## intermetallic Y2NiAu (P2_1/m)
r2SCAN results
unscreened plasma energy of free electrons: 3.99 eV
least unscreened plasma energy over polarisations: 2.99 eV
lowest plasmon: 12.33 eV
plasmonic quality −ε1/ε2 at 633 nm: 0.26
sunlight absorbed by an opaque piece: 38 %
daylight through a 10 nm film: 28 %